Calculated properties

## BiTeI/PbI2 heterobilayer
r2SCAN+rVV10 results
binding energy: 8.90 meV/Å²
spacing: 3.75 Å
interface dipole: 0.0263 eV

## PdS2/CdI2 heterobilayer
r2SCAN+rVV10 results
binding energy: 11.71 meV/Å²
spacing: 3.504 Å
interface dipole: 0.07 eV

## WS2/Sb2Te3 heterobilayer
r2SCAN+rVV10 results
binding energy: 15.75 meV/Å²
spacing: 3.524 Å
interface dipole: 0.042 eV

## PtSeTe on WS2
r2SCAN+rVV10 results
binding energy: 15.81 meV/Å²
spacing: 3.629 Å
interface dipole: -0.08 eV

## GaSe/HfSSe heterobilayer
r2SCAN+rVV10 results
binding energy: 13.03 meV/Å²
spacing: 3.527 Å
interface dipole: -0.072 eV

## GeBi2Te4 on PtS2
r2SCAN+rVV10 results
binding energy: 14.85 meV/Å²
spacing: 3.441 Å
interface dipole: -0.173 eV

## BiTeCl/phosphorene heterobilayer
r2SCAN+rVV10 results
remark: unreliable, as it has next to no gap
binding energy: 12.04 meV/Å²
spacing: 3.40 Å